DFT results

| compound | space group | case | theory | remark | result |
|---|---|---|---|---|---|
| hexagonal intermetallic Ru3Ir | P63/mmc | - | OFR2 | doubtful: it includes the strain energy of another functional's geometry | E_form -0.1 eV per atom |
| monoclinic CaClI | C2/m | under 2 GPa pressure | HSE06+D3 | - | V/N 32 Å^3/atom |
| hexagonal intermetallic TaRhIr | P63/mmc | - | DFT-r2SCAN | - | electric field gradient V_zz at Ta 19.2 ×10²¹ V/m²; η_Q(Ta) 0.00; magnitude of C_Q(Ta) 1474 MHz; Ta NQR frequency ν_NQR (highest line) 316 MHz; electric field gradient V_zz at Rh 8.17 ×10²¹ V/m²; η_Q(Rh) 0.00 |
| monoclinic intermetallic Ti6PdAl3 | P21/m | - | DFT-r2SCAN | - | E_form -0.4 eV per atom |
| rhombohedral intermetallic W5Mo3 | R32 | - | DFT-PBEsol | doubtful | DOS within ~0.2 eV of E_F 0.398 states/eV per atom |
| cubic intermetallic Fe2MnPt | Fm-3m | - | DFT (LDA) | - | DOS within ~0.2 eV of E_F 1.322 states/eV per atom; average Fermi velocity 2.230 10⁵ m/s; electron spin polarization in an energy window around E_F -4.24 %; highest spin magnetic moment among all atomic sites 2.660 μ_B |
| KAlMo2O8 | P-3m1 | - | DFT-r2SCAN | - | electronic dielectric constant 2.96; lattice contribution to the static dielectric constant 3.66; RI 1.72; birefringence magnitude 0.038; sub-gap reflectivity R 0.070; optical polarizability 17.7 Å³ per formula unit |
| SrCoNpO5 | C2/c | - | r2SCAN+U | - | electric field gradient V_zz at Sr 12.6 ×10²¹ V/m²; η_Q(Sr) 0.23; magnitude of C_Q(Sr) 92.6 MHz; Sr NQR frequency ν_NQR (highest line) 15.4 MHz; electric field gradient V_zz at Co 3.13 ×10²¹ V/m²; η_Q(Co) 0.17 |
| monoclinic C10H8Br2CuI2N2 | C2/c | - | r2SCAN+rVV10 | - | electric field gradient V_zz at N -5.24 ×10²¹ V/m²; η_Q(N) 0.17; magnitude of C_Q(N) 2.59 MHz; N NQR frequency ν_NQR (highest line) 2.05 MHz; electric field gradient V_zz at Cu -2.42 ×10²¹ V/m²; η_Q(Cu) 0.38 |
| stannite-type Cu2CoSiS4 | - | - | DFT-r2SCAN | - | Curie-Weiss temperature θ_CW -102 K |
| tetragonal Bi3O2Se3 | I4/mmm | (001) facet, Se termination above Bi, from the bulk band edges | r2SCAN+rVV10 | - | conduction band minimum below the vacuum level 4.5 eV |
| Ba2YGaO5 | P21/c | - | DFT-r2SCAN | - | ⟨q_Bader⟩(Ba) 1.55 e; ⟨q_Bader⟩(Y) 2.20 e; ⟨q_Bader⟩(Ga) 1.84 e; ⟨q_Bader⟩(O) -1.43 e |